First-principles data

La-Al-Sn compound La<sub>2</sub>Al<sub>2</sub>Sn in #63
functional: DFT-r2SCAN
remark: the magnetic order is undecided
maximum local magnetic moment: 0.19 μ_B
spontaneous magnetization: 0.00 T
Fermi-level spin polarization magnitude: 0.00 %
min(E<sub>non</sub>-FM) − E<sub>FM</sub>: -1 meV per magnetic atom

Na<sub>3</sub>VO<sub>3</sub>S in #161, holes in the valence band
functional: HSE06+SOC
remark: The holes are so heavy that they may hop rather than move in bands, which the calculation assumes
S (600 K, doping 1e+18 cm⁻³): 826 uV/K
S (600 K, doping 1e+19 cm⁻³): 627 uV/K
S (600 K, doping 1e+20 cm⁻³): 429 uV/K
S (600 K, doping 1e+21 cm⁻³): 230 uV/K

chromium zirconium telluride (CrZrTe<sub>4</sub>) in #10
functional: r²SCAN+rVV10
energy barrier for interlayer sliding: 3.25 meV/Å²
sliding energy barrier (higher value if there are two interlayer gaps): 3.25 meV/Å²

barium hafnium sulfide (Ba<sub>5</sub>Hf<sub>4</sub>S<sub>13</sub>) in #139
functional: r²SCAN+rVV10 and r²SCAN
average LO phonon energy: 34 meV

Y-Ag-Al compound YAg<sub>2</sub>Al<sub>3</sub> in #191
functional: DFT-r2SCAN
formation energy per atom: -0.36 eV per atom

bixbyite In2O3 in Ia-3, N on O's site next to Zn on In's site
functional: DFT-HSE06
pairing energy (Fermi energy at mid-gap, positive = bound): 2.45 eV
pairing energy (Fermi energy at the conduction band edge, positive = bound): -0.39 eV
pairing energy (neutral defects, positive = bound): 1.48 eV

Ni<sub>0.5</sub>Ru<sub>0.5</sub>Si in #198, random-alloy phase
functional: DFT-r2SCAN
cell volume per atom: 12.1 Å³ per atom

WOBr<sub>4</sub> in #79, point defect Vac<sub>Br</sub>, in equilibrium with the phases into which the crystal would decompose
functional: r²SCAN+rVV10 with HSE06 band edges
remark: further charges may be stable
E<sub>form</sub> at the VBM (q = +1): -0.51 eV

SrCr2O4 in Pmmn, at 600 K
functional: r²SCAN+U
median phonon group velocity (heat-carrying modes, κ<sub>max</sub> direction): 3.1 km s⁻¹
median relaxation time of heat-carrying phonons along the highest-κ direction: 2.9 ps

CoTi<sub>2</sub>O<sub>2</sub>(PO<sub>4</sub>)<sub>2</sub> in #14
functional: r²SCAN+U
d<sub>NN</sub>(P–O): 1.52 angstrom
d<sub>NN</sub>(Ti–O): 1.75 angstrom
d<sub>NN</sub>(Co–O): 2.08 angstrom

NbAu<sub>2</sub>/zinc oxide (0001) metal-semiconductor junction
functional: DFT-r2SCAN
interface energy E<sub>int</sub>: -0.01 J m-2

AuTeO<sub>4</sub> in #12
functional: DFT-r2SCAN
mean atoms-in-molecules (AIM) charge on Au: 0.97 e
mean atoms-in-molecules (AIM) charge on Te: 3.39 e
mean atoms-in-molecules (AIM) charge on O: -1.09 e

Y<sub>3</sub>CBr<sub>5</sub> in #2
functional: r²SCAN+rVV10
energy separation between the two highest valence bands: 1.50 eV

Sc5Pt2Sb in I4/mcm, (001) surface
functional: DFT-r2SCAN
work function: 3.94 eV

YAl2 in P6/mmm, -2% biaxial strain in the (0001) plane
functional: TPSS
remark: doubtful
strain energy E<sub>s</sub>: 8.782 meV atom⁻¹

Li<sub>2</sub>TeO<sub>4</sub> in #91
functional: DFT-r2SCAN
strongest infrared line wavenumber: 397 cm-1
intensity of the strongest IR band: 516 km/mol
IR intensity summed over all modes: 3746 km/mol
highest polar LO phonon frequency: 820 cm-1

Na3ErCl6 in P21/c
functional: DFT-HSE06
remark: 4f levels left out
calculated smallest direct gap: 6.81 eV

alpha-PbO2-type MnF<sub>2</sub>
functional: r²SCAN+U
weak ferromagnetic magnetization μ_0M: 0.7 mT

DySBr in Pmmn
functional: r²SCAN+rVV10 and r²SCAN
electron Fröhlich coupling constant: 2.40
polaron binding energy for electrons: 71 meV
e⁻ polaron eff. mass: 1.1 m_e
Fröhlich coupling constant α for holes: 2.26
hole polaron stabilization energy: 67 meV
polaronic hole mass: 0.96 m_e

Sc3Ru2Cd in P4/mmm
functional: DFT-r2SCAN
d<sub>NN</sub>(Sc–Ru): 2.72 angstrom
d<sub>NN</sub>(Sc–Cd): 3.11 angstrom

Na2RhSnO6 in P21/c
functional: DFT-r2SCAN
formation energy per atom: -1.28 eV per atom

rubidium chromium vanadium chloride (RbCrVCl<sub>6</sub>) in #162
functional: PET-OMat-S (machine-learned potential)
cell volume per atom: 28.9 Å³ per atom

BaSn5Te6 in C2/m
functional: r²SCAN+rVV10
electron DOS effective mass: 0.29 m_e
conduction-band effective DOS at 300 K: 3.9e+18 per cm³
gap to the next-higher conduction band: 0.20 eV
hole effective mass: 0.15 m_e
valence band DOS mass: 0.16 m_e
N<sub>v</sub> at 300 K: 1.7e+18 per cm³

V-W-Mo compound VWMo<sub>14</sub> in #65
functional: DFT-r2SCAN
intensity reflection coefficient at 450 nm: 59 %
intensity reflection coefficient at 550 nm: 58 %
intensity reflection coefficient at 633 nm: 61 %
intensity reflection coefficient at 650 nm: 61 %